{"formula": "CaMg2ZnF8", "sg": "Cmmm", "xc": "DFT (r2SCAN)", "principal component of the electric field gradient at the calcium site [×10²¹ V/m²]": 2.26, "quadrupole asymmetry parameter for calcium": 0.27, "Ca NQCC (absolute value) [MHz]": 2.23, "highest Ca NQR frequency [MHz]": 0.475, "principal component of the electric field gradient at the magnesium site [×10²¹ V/m²]": 1.17, "quadrupole asymmetry parameter for magnesium": 0.36}
{"formula": "LiPbBiF₈", "sg": "I4̄, tetragonal", "xc": "DFT (r2SCAN)", "principal component of the electric field gradient at the bismuth site [×10²¹ V/m²]": -4.14, "quadrupole asymmetry parameter for bismuth": 0.00, "Bi NQCC (absolute value) [MHz]": 42.2, "highest Bi NQR frequency [MHz]": 7.03}
{"formula": "Cs₂CuF₄", "sg": "Cmce, orthorhombic", "xc": "r2SCAN+U", "principal component of the electric field gradient at the cesium site [×10²¹ V/m²]": 0.39, "quadrupole asymmetry parameter for cesium": 0.04, "Cs NQCC (absolute value) [MHz]": 0.033, "highest Cs NQR frequency [MHz]": 0.007, "principal component of the electric field gradient at the copper site [×10²¹ V/m²]": -17.9, "quadrupole asymmetry parameter for copper": 0.00}
{"formula": "Ti₈AlBi₂", "sg": "C2/m, monoclinic", "xc": "DFT (r2SCAN)", "principal component of the electric field gradient at the aluminum site [×10²¹ V/m²]": -0.44, "quadrupole asymmetry parameter for aluminum": 0.48, "Al NQCC (absolute value) [MHz]": 1.57, "highest Al NQR frequency [MHz]": 0.451, "principal component of the electric field gradient at the bismuth site [×10²¹ V/m²]": 16.5, "quadrupole asymmetry parameter for bismuth": 0.04}
{"formula": "FrNiBr₃", "sg": "P6₃/mmc, hexagonal", "xc": "r2SCAN+U+rVV10", "principal component of the electric field gradient at the bromine site [×10²¹ V/m²]": -18.2, "quadrupole asymmetry parameter for bromine": 0.51, "Br NQCC (absolute value) [MHz]": 136, "highest Br NQR frequency [MHz]": 70.7}
{"formula": "PbGe2I6", "sg": "R-3m", "xc": "r2SCAN+rVV10", "principal component of the electric field gradient at the lead site [×10²¹ V/m²]": -1.38, "quadrupole asymmetry parameter for lead": 0.00, "principal component of the electric field gradient at the germanium site [×10²¹ V/m²]": 0.44, "quadrupole asymmetry parameter for germanium": 0.00, "Ge NQCC (absolute value) [MHz]": 2.11, "highest Ge NQR frequency [MHz]": 0.351}
{"formula": "La₂Pt₄Al₃Ge", "sg": "P4̄m2, tetragonal", "xc": "DFT (r2SCAN)", "principal component of the electric field gradient at the lanthanum site [×10²¹ V/m²]": 6.25, "quadrupole asymmetry parameter for lanthanum": 0.40, "La NQCC (absolute value) [MHz]": 31.1, "highest La NQR frequency [MHz]": 6.56, "principal component of the electric field gradient at the germanium site [×10²¹ V/m²]": -3.87, "quadrupole asymmetry parameter for germanium": 0.00}
{"formula": "TlCoCrF₆", "sg": "Cm, monoclinic", "xc": "r2SCAN+U", "principal component of the electric field gradient at the cobalt site [×10²¹ V/m²]": 9.26, "quadrupole asymmetry parameter for cobalt": 0.44, "Co NQCC (absolute value) [MHz]": 94.0, "highest Co NQR frequency [MHz]": 19.8}